HgCd2 (I4/mmm) by PBEsol → net moment 0.0 μB per atom
trigonal GaAl3AsSb3 (P3m1), +2.4% uniaxial strain along [0001] by PBEsol → lowest optical phonon at the zone centre (negative if imaginary) 41.51 cm⁻¹
1L-PtSe2/1L-SnS by HSE06 with r²SCAN's spin-orbit shift → computed lower sheet's gap 2.126 eV, computed upper sheet's gap 1.741 eV
rhombohedral Ba2AuGa (R3m) by r²SCAN+rVV10 → density 5.63 g/cm³